Crystal	Space group	Functional	Result
HfLi₂O₆Te	R3	r²SCAN+rVV10	bulk modulus 83 GPa
CaScZn10	Pmmm	DFT-r2SCAN	quadrupole coupling size (Sc) 8.02 MHz; highest NQR line (Sc) 1.68 MHz